Calculated properties

* CsLi2Cl3 (space group P-4m2): HISS+SOC Γ-point frequency of the computational cell's topmost phonon branch 398.6 cm^-1
* GePd3Pt (space group Pm): MACE-MPA-0 (machine-learned potential) Γ-point frequency of the computational cell's topmost phonon branch 246.2 cm^-1, E_mix (ref. Pd4Ge and Pt4Ge, both Cmmm) -10.53 meV atom⁻¹
* ordered NiAl1.5In0.5 (space group Pn-3m): HSE06 Γ-point frequency of the computational cell's topmost phonon branch 292.2 cm^-1, E_mix (ref. NiIn2 and NiAl2, both Fm-3m) 62.68 meV atom⁻¹
* ordered InAlTe2.5S0.5 (space group Cm): rVV10 Γ-point frequency of the computational cell's topmost phonon branch 339.5 cm^-1, average DOS within approximately ±0.4 eV of the Fermi level 0.189 states/eV per atom
* Nb2Ta (space group P4/mmm): SevenNet-0 (machine-learned potential) Γ-point frequency of the computational cell's topmost phonon branch 145.2 cm^-1
* S2Se2Tl3V (space group Fmm2): PBEsol Γ-point frequency of the computational cell's topmost phonon branch 471.3 cm^-1, E_mix (ref. Tl3VS4 and Tl3VSe4, both I-43m) -1.888 meV atom⁻¹
* ordered Cs0.5K0.25Rb0.25AuSe (space group Imm2): PET-MAD-S 1.6 (machine-learned potential) Γ-point frequency of the computational cell's topmost phonon branch 228.3 cm^-1, E_mix (ref. CsRbAu2Se2 and CsKAu2Se2, both Amm2) -0.158 meV atom⁻¹
* CaMo2O8Zn (space group I-4): r2SCAN Γ-point frequency of the computational cell's topmost phonon branch 880.4 cm^-1